Computed values

- LaYCu2O2S2 [#99], n-type carriers: HSE06 + spin-orbit coupling thermopower at 600 K for a doping level of 1e+18 cm⁻³ -480 μV K⁻¹
- scheelite-type hafnium(IV) silicate [#88], p-type conduction: HSE06 + spin-orbit coupling thermopower at 600 K for a doping level of 1e+18 cm⁻³ 804 μV K⁻¹, thermopower at 600 K for a doping level of 1e+19 cm⁻³ 606 μV K⁻¹, thermopower at 600 K for a doping level of 1e+20 cm⁻³ 408 μV K⁻¹, thermopower at 600 K for a doping level of 1e+21 cm⁻³ 218 μV K⁻¹
- magnesium hexafluorostannate [#148], p-type conduction: r²SCAN + spin-orbit coupling (remark: The holes are so heavy that they may hop rather than move in bands, which the calculation assumes) thermopower at 600 K for a doping level of 1e+18 cm⁻³ 908 μV K⁻¹, thermopower at 600 K for a doping level of 1e+19 cm⁻³ 709 μV K⁻¹, thermopower at 600 K for a doping level of 1e+20 cm⁻³ 511 μV K⁻¹, thermopower at 600 K for a doping level of 1e+21 cm⁻³ 312 μV K⁻¹
- niobium hemicarbide [#164], p-type conduction: r²SCAN + spin-orbit coupling (remark: The undoped crystal's own electrons and holes change the coefficient by 10 μV/K or more up to 10²¹ per cm³ at 300 K, up to 10²¹ at 600 K and up to 10²¹ at 900 K, and the second set's often at heavier doping and lower temperature too. Those values, of which some even have their sign reversed, hang on the overlap, and on giving electrons and holes the same relaxation time. r2SCAN can close a real gap. HSE06 gives these bands no gap) thermopower at 600 K for a doping level of 1e+18 cm⁻³ -37 μV K⁻¹, thermopower at 600 K for a doping level of 1e+19 cm⁻³ -37 μV K⁻¹, thermopower at 600 K for a doping level of 1e+20 cm⁻³ -37 μV K⁻¹, thermopower at 600 K for a doping level of 1e+21 cm⁻³ -26 μV K⁻¹
- magnesium dimolybdate [#14], p-type conduction: HSE06 + spin-orbit coupling (remark: The holes are so heavy that they may hop rather than move in bands, which the calculation assumes) thermopower at 600 K for a doping level of 1e+18 cm⁻³ 829 μV K⁻¹, thermopower at 600 K for a doping level of 1e+19 cm⁻³ 631 μV K⁻¹, thermopower at 600 K for a doping level of 1e+20 cm⁻³ 433 μV K⁻¹, thermopower at 600 K for a doping level of 1e+21 cm⁻³ 234 μV K⁻¹
- dipotassium dodecahydrododecaborate [#202], p-type conduction: r²SCAN + spin-orbit coupling (remark: The holes are so heavy that they may hop rather than move in bands, which the calculation assumes) thermopower at 600 K for a doping level of 1e+18 cm⁻³ 916 μV K⁻¹, thermopower at 600 K for a doping level of 1e+19 cm⁻³ 718 μV K⁻¹, thermopower at 600 K for a doping level of 1e+20 cm⁻³ 520 μV K⁻¹, thermopower at 600 K for a doping level of 1e+21 cm⁻³ 323 μV K⁻¹
- SrZnTeO5 [C2/c], holes: HSE06 + spin-orbit coupling thermopower at 600 K for a doping level of 1e+18 cm⁻³ 810 μV K⁻¹, thermopower at 600 K for a doping level of 1e+19 cm⁻³ 612 μV K⁻¹, thermopower at 600 K for a doping level of 1e+20 cm⁻³ 414 μV K⁻¹, thermopower at 600 K for a doping level of 1e+21 cm⁻³ 219 μV K⁻¹
- Cd4OS3 [#31], n-type carriers: HSE06 + spin-orbit coupling thermopower at 600 K for a doping level of 1e+18 cm⁻³ -357 μV K⁻¹, thermopower at 600 K for a doping level of 1e+19 cm⁻³ -173 μV K⁻¹, thermopower at 600 K for a doping level of 1e+20 cm⁻³ -54 μV K⁻¹
- Ca4Bi2O9 [#165], p-type conduction: r²SCAN + spin-orbit coupling thermopower at 600 K for a doping level of 1e+18 cm⁻³ 790 μV K⁻¹, thermopower at 600 K for a doping level of 1e+19 cm⁻³ 592 μV K⁻¹, thermopower at 600 K for a doping level of 1e+20 cm⁻³ 394 μV K⁻¹, thermopower at 600 K for a doping level of 1e+21 cm⁻³ 200 μV K⁻¹
- Cu4TiSe4 [#121], p-type conduction: r²SCAN + spin-orbit coupling (remark: The undoped crystal's own electrons and holes change the coefficient by 10 μV/K or more up to 10¹⁸ per cm³ at 900 K, and the second set's often at heavier doping and lower temperature too. Those values hang on the gap, and on giving electrons and holes the same relaxation time. r2SCAN usually makes a gap too narrow. HSE06 gives these bands a gap of 2.05 eV) thermopower at 600 K for a doping level of 1e+18 cm⁻³ 793 μV K⁻¹, thermopower at 600 K for a doping level of 1e+19 cm⁻³ 595 μV K⁻¹, thermopower at 600 K for a doping level of 1e+20 cm⁻³ 398 μV K⁻¹, thermopower at 600 K for a doping level of 1e+21 cm⁻³ 211 μV K⁻¹
- paraelectric lithium metaniobate, n-type carriers: r²SCAN + spin-orbit coupling thermopower at 600 K for a doping level of 1e+18 cm⁻³ -721 μV K⁻¹, thermopower at 600 K for a doping level of 1e+19 cm⁻³ -523 μV K⁻¹, thermopower at 600 K for a doping level of 1e+20 cm⁻³ -326 μV K⁻¹, thermopower at 600 K for a doping level of 1e+21 cm⁻³ -142 μV K⁻¹
- Ba2ZrSe2S2 [#139], n-type carriers: HSE06 + spin-orbit coupling thermopower at 600 K for a doping level of 1e+18 cm⁻³ -508 μV K⁻¹, thermopower at 600 K for a doping level of 1e+19 cm⁻³ -309 μV K⁻¹, thermopower at 600 K for a doping level of 1e+20 cm⁻³ -117 μV K⁻¹
- BaSrAg2S2F2 [P4mm], electrons: HSE06 + spin-orbit coupling thermopower at 600 K for a doping level of 1e+18 cm⁻³ -464 μV K⁻¹, thermopower at 600 K for a doping level of 1e+19 cm⁻³ -270 μV K⁻¹, thermopower at 600 K for a doping level of 1e+20 cm⁻³ -106 μV K⁻¹
- Sc3O3(PO4) [#160], n-type carriers: r²SCAN + spin-orbit coupling thermopower at 600 K for a doping level of 1e+18 cm⁻³ -799 μV K⁻¹, thermopower at 600 K for a doping level of 1e+19 cm⁻³ -601 μV K⁻¹, thermopower at 600 K for a doping level of 1e+20 cm⁻³ -402 μV K⁻¹, thermopower at 600 K for a doping level of 1e+21 cm⁻³ -198 μV K⁻¹
- MgCd2S3 [#36], p-type conduction: r²SCAN + spin-orbit coupling thermopower at 600 K for a doping level of 1e+18 cm⁻³ 719 μV K⁻¹, thermopower at 600 K for a doping level of 1e+19 cm⁻³ 521 μV K⁻¹, thermopower at 600 K for a doping level of 1e+20 cm⁻³ 326 μV K⁻¹, thermopower at 600 K for a doping level of 1e+21 cm⁻³ 146 μV K⁻¹
- double perovskite Ca2ScTaO6, n-type carriers: r²SCAN + spin-orbit coupling thermopower at 600 K for a doping level of 1e+18 cm⁻³ -660 μV K⁻¹, thermopower at 600 K for a doping level of 1e+19 cm⁻³ -464 μV K⁻¹, thermopower at 600 K for a doping level of 1e+20 cm⁻³ -282 μV K⁻¹, thermopower at 600 K for a doping level of 1e+21 cm⁻³ -142 μV K⁻¹
- BaPtSi [P213], electrons: r²SCAN + spin-orbit coupling (remark: The undoped crystal's own electrons and holes change the coefficient by 10 μV/K or more up to 10²¹ per cm³ at 300 K, up to 10²¹ at 600 K and up to 10²¹ at 900 K, and the second set's often at heavier doping and lower temperature too. Those values, of which some even have their sign reversed, hang on the overlap, and on giving electrons and holes the same relaxation time. HSE06 gives these bands no gap) thermopower at 600 K for a doping level of 1e+18 cm⁻³ 10 μV K⁻¹, thermopower at 600 K for a doping level of 1e+19 cm⁻³ 10 μV K⁻¹, thermopower at 600 K for a doping level of 1e+20 cm⁻³ 9 μV K⁻¹, thermopower at 600 K for a doping level of 1e+21 cm⁻³ 7 μV K⁻¹
- Ba2Sn [#62], p-type conduction: HSE06 + spin-orbit coupling thermopower at 600 K for a doping level of 1e+18 cm⁻³ 219 μV K⁻¹, thermopower at 600 K for a doping level of 1e+19 cm⁻³ 314 μV K⁻¹, thermopower at 600 K for a doping level of 1e+20 cm⁻³ 154 μV K⁻¹, thermopower at 600 K for a doping level of 1e+21 cm⁻³ 74 μV K⁻¹
- cubic CsSnBr3 [Pm-3m], electrons: r²SCAN + spin-orbit coupling (remark: The undoped crystal's own electrons and holes change the coefficient by 10 μV/K or more up to 10¹⁸ per cm³ at 600 K and up to 10¹⁹ at 900 K, and the second set's often at heavier doping and lower temperature too. Those values, of which some even have their sign reversed, hang on the gap, and on giving electrons and holes the same relaxation time. r2SCAN usually makes a gap too narrow. HSE06 gives these bands a gap of 0.34 eV) thermopower at 600 K for a doping level of 1e+18 cm⁻³ -143 μV K⁻¹, thermopower at 600 K for a doping level of 1e+19 cm⁻³ -201 μV K⁻¹, thermopower at 600 K for a doping level of 1e+20 cm⁻³ -110 μV K⁻¹
- LiHgPO4 [#113], n-type carriers: r²SCAN + spin-orbit coupling thermopower at 600 K for a doping level of 1e+18 cm⁻³ -480 μV K⁻¹, thermopower at 600 K for a doping level of 1e+19 cm⁻³ -286 μV K⁻¹, thermopower at 600 K for a doping level of 1e+20 cm⁻³ -116 μV K⁻¹
- Ag2MgGaF7 [Imma], electrons: HSE06 + spin-orbit coupling thermopower at 600 K for a doping level of 1e+18 cm⁻³ -505 μV K⁻¹, thermopower at 600 K for a doping level of 1e+19 cm⁻³ -309 μV K⁻¹, thermopower at 600 K for a doping level of 1e+20 cm⁻³ -132 μV K⁻¹
- PrBi2O4I [P4/mmm], electrons: HSE thermopower at 600 K for a doping level of 1e+18 cm⁻³ -413 μV K⁻¹, thermopower at 600 K for a doping level of 1e+19 cm⁻³ -222 μV K⁻¹, thermopower at 600 K for a doping level of 1e+20 cm⁻³ -78 μV K⁻¹
- cubic perovskite cesium strontium trifluoride, p-type conduction: r²SCAN + spin-orbit coupling thermopower at 600 K for a doping level of 1e+18 cm⁻³ 898 μV K⁻¹, thermopower at 600 K for a doping level of 1e+19 cm⁻³ 700 μV K⁻¹, thermopower at 600 K for a doping level of 1e+20 cm⁻³ 501 μV K⁻¹, thermopower at 600 K for a doping level of 1e+21 cm⁻³ 303 μV K⁻¹
- stannite Cu2HgGeS4 [I-42m], holes: HSE06 + spin-orbit coupling thermopower at 600 K for a doping level of 1e+18 cm⁻³ 659 μV K⁻¹, thermopower at 600 K for a doping level of 1e+19 cm⁻³ 462 μV K⁻¹, thermopower at 600 K for a doping level of 1e+20 cm⁻³ 275 μV K⁻¹, thermopower at 600 K for a doping level of 1e+21 cm⁻³ 117 μV K⁻¹